DFT results

YAm₃Ti₄O₁₂ (P1, triclinic) by r2SCAN+U → Y-4d N(EF) per eV per Y atom 0.003, Am-6d N(EF) per eV per Am atom 0.006, Am-5f N(EF) per eV per Am atom 0.34, Ti-3d N(EF) per eV per Ti atom 0.046, O-2p N(EF) per eV per O atom 0.005
Y₂Co₃ZnGe₄ (P-4m2, tetragonal) by DFT (r2SCAN) → Y-4d N(EF) per eV per Y atom 0.47, Co-3d N(EF) per eV per Co atom 0.85, Zn-3d N(EF) per eV per Zn atom 0.010, Ge-4s N(EF) per eV per Ge atom 0.019, Ge-4p N(EF) per eV per Ge atom 0.24
CeBC (P2₁2₁2₁, orthorhombic) by DFT (r2SCAN) → Ce-5d N(EF) per eV per Ce atom 0.39, Ce-4f N(EF) per eV per Ce atom 1.18, B-2p N(EF) per eV per B atom 0.12, C-2p N(EF) per eV per C atom 0.095
CaLa₂RuC₄ (C2/m, monoclinic) by DFT (r2SCAN) → Ca-3d N(EF) per eV per Ca atom 0.14, La-5d N(EF) per eV per La atom 0.64, La-4f N(EF) per eV per La atom 0.083, Ru-4d N(EF) per eV per Ru atom 0.60, C-2p N(EF) per eV per C atom 0.17
La2PdGa12 (P4/nbm) by DFT (r2SCAN) → La-5d N(EF) per eV per La atom 0.35, La-4f N(EF) per eV per La atom 0.14, Pd-4d N(EF) per eV per Pd atom 0.12, Ga-4s N(EF) per eV per Ga atom 0.060, Ga-4p N(EF) per eV per Ga atom 0.17
Sc₄Ni₃Ir (Pmmm, orthorhombic) by DFT (r2SCAN) → Sc-3d N(EF) per eV per Sc atom 0.44, Ni-3d N(EF) per eV per Ni atom 0.50, Ir-5d N(EF) per eV per Ir atom 0.20
LaSnSi (Cmcm, orthorhombic) by DFT (r2SCAN) → La-5d N(EF) per eV per La atom 0.49, La-4f N(EF) per eV per La atom 0.065, Sn-5s N(EF) per eV per Sn atom 0.032, Sn-5p N(EF) per eV per Sn atom 0.45, Si-3p N(EF) per eV per Si atom 0.18
Pd₂Au₆Al (C2/m, monoclinic) by DFT (r2SCAN) → Pd-4d N(EF) per eV per Pd atom 0.27, Au-5d N(EF) per eV per Au atom 0.094, Al-3p N(EF) per eV per Al atom 0.38
Y₈As₃Se₅ (R-3m, rhombohedral) by DFT (r2SCAN) → Y-4d N(EF) per eV per Y atom 0.51, As-4s N(EF) per eV per As atom 0.004, As-4p N(EF) per eV per As atom 0.054, Se-4p N(EF) per eV per Se atom 0.060
Zr₃NiCu₂ (Cmmm, orthorhombic) by DFT (r2SCAN) → Zr-4d N(EF) per eV per Zr atom 1.15, Ni-3d N(EF) per eV per Ni atom 0.61, Cu-3d N(EF) per eV per Cu atom 0.18
Ag₄Zn₅Al₂ (P2/m, monoclinic) by DFT (r2SCAN) → Ag-4d N(EF) per eV per Ag atom 0.051, Zn-3d N(EF) per eV per Zn atom 0.004, Al-3p N(EF) per eV per Al atom 0.30
Sr3Ag5In6 (Pmmn) by DFT (r2SCAN) → Sr-4d N(EF) per eV per Sr atom 0.45, Ag-4d N(EF) per eV per Ag atom 0.051, In-5s N(EF) per eV per In atom 0.058, In-5p N(EF) per eV per In atom 0.49
La₂Au₅Sn₃ (C2/c, monoclinic) by DFT (r2SCAN) → La-5d N(EF) per eV per La atom 0.85, La-4f N(EF) per eV per La atom 0.11, Au-5d N(EF) per eV per Au atom 0.093, Sn-5s N(EF) per eV per Sn atom 0.043, Sn-5p N(EF) per eV per Sn atom 0.40
SrYSe₂ (R-3m, rhombohedral) by r2SCAN+rVV10 → Sr-4d N(EF) per eV per Sr atom 0.34, Y-4d N(EF) per eV per Y atom 0.95, Se-4p N(EF) per eV per Se atom 0.061
Sr₂Ag₄AuGa₃ (P-4m2, tetragonal) by DFT (r2SCAN) → Sr-4d N(EF) per eV per Sr atom 0.46, Ag-4d N(EF) per eV per Ag atom 0.069, Au-5d N(EF) per eV per Au atom 0.071, Ga-4s N(EF) per eV per Ga atom 0.054, Ga-4p N(EF) per eV per Ga atom 0.77
BaPdSnSb (Cmcm, orthorhombic) by r2SCAN+rVV10 → Ba-5d N(EF) per eV per Ba atom 0.35, Pd-4d N(EF) per eV per Pd atom 0.24, Sn-5s N(EF) per eV per Sn atom 0.094, Sn-5p N(EF) per eV per Sn atom 0.46, Sb-5s N(EF) per eV per Sb atom 0.022, Sb-5p N(EF) per eV per Sb atom 0.38
Ca5Ag3 (I4/mcm) by DFT (r2SCAN) → Ca-3d N(EF) per eV per Ca atom 0.56, Ag-4d N(EF) per eV per Ag atom 0.029
Rh7Sn (Fm-3m) by DFT (r2SCAN) → Rh-4d N(EF) per eV per Rh atom 0.96, Sn-5s N(EF) per eV per Sn atom 0.13, Sn-5p N(EF) per eV per Sn atom 0.092
SrAgP (P-6m2, hexagonal) by DFT (r2SCAN) → Sr-4d N(EF) per eV per Sr atom 0.13, Ag-4d N(EF) per eV per Ag atom 0.016, P-3p N(EF) per eV per P atom 0.068
HfZr4Cu (P4/mmm) by DFT (r2SCAN) → Hf-5d N(EF) per eV per Hf atom 1.19, Zr-4d N(EF) per eV per Zr atom 1.08, Cu-3d N(EF) per eV per Cu atom 0.11
HfTi2AlN (Cmcm) by DFT (r2SCAN) → Hf-5d N(EF) per eV per Hf atom 0.49, Ti-3d N(EF) per eV per Ti atom 0.74, Al-3p N(EF) per eV per Al atom 0.14, N-2p N(EF) per eV per N atom 0.038
YScTe₂ (R-3m, rhombohedral) by r2SCAN+rVV10 → Y-4d N(EF) per eV per Y atom 0.86, Sc-3d N(EF) per eV per Sc atom 1.41, Te-5s N(EF) per eV per Te atom 0.009, Te-5p N(EF) per eV per Te atom 0.075
MgAg₂Zn₆ (Immm, orthorhombic) by DFT (r2SCAN) → Ag-4d N(EF) per eV per Ag atom 0.039, Zn-3d N(EF) per eV per Zn atom 0.005
La6Co2In (C2/m) by DFT (r2SCAN) → La-5d N(EF) per eV per La atom 0.58, La-4f N(EF) per eV per La atom 0.081, Co-3d N(EF) per eV per Co atom 0.39, In-5s N(EF) per eV per In atom 0.019, In-5p N(EF) per eV per In atom 0.53
CrPd₆Cu (P4/mmm, tetragonal) by DFT (r2SCAN) → Cr-3d N(EF) per eV per Cr atom 1.34, Pd-4d N(EF) per eV per Pd atom 1.28, Cu-3d N(EF) per eV per Cu atom 0.24
Mg₃TcN₄ (Pmn2₁, orthorhombic) by DFT (r2SCAN) → Tc-4d N(EF) per eV per Tc atom 1.14, N-2p N(EF) per eV per N atom 0.26
La₆P₅Se (C2/m, monoclinic) by r2SCAN+rVV10 → La-5d N(EF) per eV per La atom 0.30, La-4f N(EF) per eV per La atom 0.035, P-3p N(EF) per eV per P atom 0.054, Se-4p N(EF) per eV per Se atom 0.033
Pt₄ZnAl₃ (I4/mmm, tetragonal) by DFT (r2SCAN) → Pt-5d N(EF) per eV per Pt atom 0.28, Zn-3d N(EF) per eV per Zn atom 0.008, Al-3p N(EF) per eV per Al atom 0.28
K3Li2F6 (Fmmm) by DFT (r2SCAN) → F-2p N(EF) per eV per F atom 0.55
BaCuAgGe₂ (I-4m2, tetragonal) by DFT (r2SCAN) → Ba-5d N(EF) per eV per Ba atom 0.37, Cu-3d N(EF) per eV per Cu atom 0.14, Ag-4d N(EF) per eV per Ag atom 0.083, Ge-4s N(EF) per eV per Ge atom 0.038, Ge-4p N(EF) per eV per Ge atom 0.50
Ca₃AgAu₂ (P4/mmm, tetragonal) by DFT (r2SCAN) → Ca-3d N(EF) per eV per Ca atom 0.73, Ag-4d N(EF) per eV per Ag atom 0.030, Au-5d N(EF) per eV per Au atom 0.049
Sr₅Pt₂Ag₂ (Cmce, orthorhombic) by DFT (r2SCAN) → Sr-4d N(EF) per eV per Sr atom 0.47, Pt-5d N(EF) per eV per Pt atom 0.12, Ag-4d N(EF) per eV per Ag atom 0.016